Q: What does r2SCAN+rVV10 with HSE06 band edges give for KHoS₂(0001) (R3̄m) deposited on NaHoS₂(0001) (R3̄m) (remark: 4f levels left out)?
A: The VBM of KHoS₂ relative to NaHoS₂ is 0.0328 eV and the CBM of KHoS₂ relative to NaHoS₂ is 0.103 eV.

Q: What does r2SCAN give for orthorhombic Ag₂Au₃Zn₃ in Immm?
A: The Ag 4d contribution to N(EF) in states per eV per Ag atom is 0.041, the Au 5d contribution to N(EF) in states per eV per Au atom is 0.075 and the Zn 3d contribution to N(EF) in states per eV per Zn atom is 0.005.

Task: estimate the r2SCAN+rVV10 result for Sc7In3S12 in C2/c.
Answer: magnetic moment per atom 0.00 μB/atom

Task: estimate the HSE06 + spin-orbit coupling result for rhombohedral Rb₅InPb₈ in R3̄m.
Answer: undoped conductivity σ along lattice vector a divided by scattering time τ at 300 K 0.00053 ×10¹⁸ per Ω m s, undoped conductivity σ along lattice vector a divided by scattering time τ at 600 K 0.19 ×10¹⁸ per Ω m s, undoped conductivity σ along lattice vector a divided by scattering time τ at 900 K 1.6 ×10¹⁸ per Ω m s, ratio of c-axis electrical conductivity to relaxation time at 300 K without doping 1.9e-05 ×10¹⁸ per Ω m s, ratio of c-axis electrical conductivity to relaxation time at 600 K without doping 0.0058 ×10¹⁸ per Ω m s and ratio of c-axis electrical conductivity to relaxation time at 900 K without doping 0.052 ×10¹⁸ per Ω m s

Q: What does SCAN+rVV10 give for cubic Sc₄P₃Se in Pm3̄m?
A: The electronic DOS in a window of about ±0.2 eV centered on the Fermi energy is 0.198 states/eV per atom.

Q: What does r2SCAN give for NaAgCu2Se2 in P-3m1?
A: The 450 nm reflectance is 34 %, the 550 nm reflectance is 28 %, the 633 nm reflectance is 27 % and the 650 nm reflectance is 27 %.

Q: What does HSE06 + spin-orbit coupling give for mobile electrons in monoclinic SrMgB₂O₅ in P2₁/c?
A: The S (300 K, doping 1e+18 cm⁻³) is -403 uV/K and the S (300 K, doping 1e+19 cm⁻³) is -212 uV/K.

Task: estimate the r2SCAN+rVV10 result for the (0001) surface of SnONH in R3m (remark: may be polar).
Answer: surface energy 0.77 J m-2

Q: What does r2SCAN give for a P interstitial defect (Pᵢ) in tetragonal Sm₂TmSi₂ in P4/mbm (remark: 4f moments left out)?
A: The binding energy for single-P insertion is 2.02 eV, the effective volume of one added phosphorus atom is 18.3 Å³ and the net cell magnetic moment change ΔM for one added P atom is -0.31 μB.

Q: What does r2SCAN give for trigonal CaMgAu₂Al₂ in P3̄m1?
A: The bandwidth of hyperbolic dispersion is 0.57 eV and the mean imaginary part of the interband dielectric function from 800 to 2500 nm is 22.

Task: estimate the r2SCAN result for La2PtGe in P21/m.
Answer: elastic shear modulus 27.0 GPa, Young's modulus of elasticity 72.0 GPa, Poisson ratio (ν) 0.33, density 8.46 g/cm^3, bulk modulus −V(∂P/∂V) 70.4 GPa and universal anisotropy index A^U 0.42

Task: estimate the r2SCAN+U result for double perovskite Sr₂CuOsO₆.
Answer: Sr 4d contribution to N(EF) in states per eV per Sr atom 0.064, Cu 3d contribution to N(EF) in states per eV per Cu atom 0.11, Os 5d contribution to N(EF) in states per eV per Os atom 1.82 and O 2p contribution to N(EF) in states per eV per O atom 0.34

Q: What does r2SCAN+rVV10 give for monoclinic Nb₂PdS₆ in C2/m?
A: The Bader partial charge averaged over Pd sites is 0.30 e, the Bader partial charge averaged over Nb sites is 1.94 e and the Bader partial charge averaged over S sites is -0.70 e.

Task: estimate the r2SCAN result for monoclinic NaScAs₂O₇ in C2.
Answer: lowest Γ-point phonon frequency excluding acoustic modes (imaginary reported as negative) 25.65 cm^-1, average high-frequency dielectric constant 3.131 and long-wavelength index of refraction (isotropic average) 1.769

Task: estimate the r2SCAN result for the (110) surface of Ag3Zn5 in Cmmm (ending in Ag over Zn and, on the other side, ending in AgZn over Ag).
Answer: mean surface excess energy per unit area 0.92 J m-2 and azimuthally averaged mean surface stress (tensile > 0) 0.4 N/m

Task: estimate the r2SCAN result for HfSi2O6 in Cm.
Answer: lowest Γ-point phonon frequency excluding acoustic modes (imaginary reported as negative) 160.3 cm^-1, average high-frequency dielectric constant 3.718 and long-wavelength index of refraction (isotropic average) 1.928